First-principles data

Calculations on K3SnGe2Br9 (P-3m1) with r²SCAN+rVV10 yield a basal-plane hole effective mass of 0.052 m0 and a hole eff. mass (c direction) of 0.051 m0.
With r2SCAN meta-GGA, we obtain for Rb2PbF6 (P-3m1) a basal-plane hole effective mass of 8.3 m0 and a hole eff. mass (c direction) of 17 m0.
Calculations on CsCrH2F6 (C2/c) with r²SCAN+U+rVV10 yield a hole eff. mass (c direction) of 5.5 m0.
Calculations on KCeTiO4 (P4/nmm) with r²SCAN+U yield a basal-plane hole effective mass of 3.7 m0.